* Ba3Sr4Ag (P4/mmm): r2SCAN mean atomic volume 52.4 A^3/atom
* Sc6AgAl3 (P21/m): r2SCAN shortest Sc–Ag bond length 2.80 angstrom, shortest Sc–Al bond length 2.87 angstrom, NN Sc–Sc separation 3.03 angstrom
* Ag3PtRh3O8 (C2/m): r2SCAN shifted to the HSE06 gap calculated E_onset − E_g 0.18 eV, direct absorption onset at α = 10 μm⁻¹ 2.65 eV, α at 589 nm (direct transitions only) 0.00 per μm, ideal PCE at 0.5 μm absorber thickness (direct transitions only) 15.3 %
* monoclinic tetrathiafulvalene (C6H4S4): r2SCAN+D3(BJ) (remark: doubtful) electron effective mass 1.32 m_0
* 4H-SiC (P63mc), complex formed by Mg on the Si site and Mg on the Si site: HSE06 (remark: Mg_Si–Mg_Si(-4) may not be converged; Mg_Si–Mg_Si can rearrange into a lower defect) E_bind (Mg_{Si} (q = -2) + Mg_{Si} (q = -2) ⇌ (Mg_{Si}–Mg_{Si}) (q = -4), positive means attraction) -1.96 eV
* Ba4Pt3Au (Pmm2): r2SCAN unscreened Drude plasma frequency ħω_p 2.97 eV, lowest of the three principal unscreened plasma energies 2.37 eV, ħω of the lowest plasmon 8.48 eV, solar absorptance α_s (opaque) 58 %, visible transmittance T_vis at a film thickness of 10 nm 31 %, spectral extent of optical hyperbolicity 0.00 eV
* C10H7BF2 (P21/c): r2SCAN+rVV10 m*_DOS (electrons) 13 m_0, effective conduction band density of states (300 K) 1.2e+21 cm^-3, energy difference between the first and second conduction bands 0.00 eV, hole effective mass m_p* 3.3 m_0, DOS effective mass m*_DOS (holes) 3.8 m_0, effective density of states in the valence band at 300 K 1.8e+20 cm^-3
* OsSe2Br12 (C2/m): r2SCAN+rVV10 shear modulus 5.4 GPa, E 14.1 GPa, lateral contraction ratio ν 0.31, theoretical density 4.75 g/cm³, bulk modulus (K) 12.2 GPa, universal anisotropic index 4.4
* Pb3ZnSTeSe2 (Amm2): HSE06 (remark: doubtful: the cell and its end members may not have kept one structure) ΔH_mix relative to Pb3ZnSTe3 (Amm2) and Pb3ZnSSe3 (Amm2) 29.11 meV per atom
* RbTlSrCl6 (P-31c): r2SCAN+SOC valence-band spin splitting Δ_v 0.00 meV, valence-band linear Rashba/Dresselhaus spin-splitting coefficient 0.00 eV Å, spin splitting of the conduction band 0.00 meV, conduction-band spin-splitting coefficient α 0.00 eV Å
* Ba3Mg2Ga2 (Pbcm): r2SCAN enthalpy of formation -0.28 eV/atom
* BaTaNO2 (P4mm): SCAN enthalpy of formation -2.64 eV/atom